Computed values

Formula & Space group & Method & Remark & Equilibrium electron-hole pair density of the undoped crystal at room temperature [cm⁻³] & Equilibrium electron-hole pair density of the undoped crystal at 600 K [cm⁻³] & Equilibrium electron-hole pair density of the undoped crystal at 900 K [cm⁻³] \\
\hline
tetragonal CuHg$_2$GaTe$_4$ & I$\bar{4}$2m & r²SCAN+SOC & The undoped crystal's own electrons and holes change the coefficient by 10 μV/K or more up to 10¹⁹ per cm³ at 300 K, up to 10¹⁹ at 600 K and up to 10²⁰ at 900 K, and the second set's often at heavier doping and lower temperature too. Those values, of which some even have their sign reversed, hang on the gap, and on giving electrons and holes the same relaxation time. r2SCAN usually makes a gap too narrow & 4.9e+17 & 2.4e+18 & 6.3e+18 \\